First-principles data

[PBE0] hexagonal lanthanum(III) oxide, O self-interstitial (O_{i}) (remark: the host may rearrange around O_i(+2)): metastable ε(2+/+) − E_v = 1.49 eV
[r2SCAN] m-hafnium dioxide, Cu in an interstitial position next to an Al dopant on a Hf site (Cu_{i}–Al_{Hf}): metastable acceptor ionization energy (0/−) = 4.78 eV, metastable ε(−/2−) − E_v = 4.03 eV